Simulation summary

With r2SCAN meta-GGA, we obtain for AlCd in P63/mmc a total spin moment per formula unit of 0.00 μB.

Calculations on wurtzite CdO with HSE06 hybrid DFT yield a total magnetic moment of 0.00 μB/formula unit.

With HSE06 hybrid DFT, we obtain for CoMoTi2 in P4/mmm a magnetic moment per formula unit of 0.34 μB.

With r2SCAN+rVV10, we obtain for MnGdTlSe3 in Cmcm a total magnetic moment of 0.00 μB/formula unit.

With r2SCAN+rVV10, we obtain for Ag3Sb in Pm-3m a magnetic moment of 0.00 μB/formula unit.

With r2SCAN+SOC, we obtain for WCrB4 in P6/mmm (remark: other calculations of this phase find no net moment) a magnetic moment per formula unit of 2.18 μB.

Calculations on Tl2Ge2O5 in C2 with HSEsol yield a net moment m per formula unit of 0.00 μ_B.

Calculations on SnBa3Te in Pnma with r2SCAN meta-GGA yield a net moment of 0.00 μB/formula unit.

With r2SCAN meta-GGA, we obtain for Cu23O12 in P-3m1 a total spin moment of 0.00 μB/formula unit.

With r2SCAN meta-GGA, we obtain for CoCs3F6 in Fm-3m a net moment per formula unit of 0.00 μB.

Calculations on W2LuKO8 in P-3m1 with r2SCAN meta-GGA yield a total spin moment per formula unit of 0.00 μB.

With HSEsol, we obtain for LiTiHF6 in P-1 a total magnetic moment per formula unit of 0.00 μB.

With rSCAN, we obtain for GaRh2V in Fm-3m (remark: other calculations of this phase find no net moment) a magnetic moment of 1.96 μB per formula unit.

With DFT (PBEsol), we obtain for CuSrF4 in I4/mcm (remark: other calculations of this phase find no net moment) a net moment per formula unit of 1.00 μB.

With r2SCAN meta-GGA, we obtain for MnYbB4 in P4/mmm a magnetic moment per formula unit of 0.00 μB.

With r2SCAN meta-GGA, we obtain for BeGeP2 in Pna21 a magnetic moment per formula unit of 0.00 μB.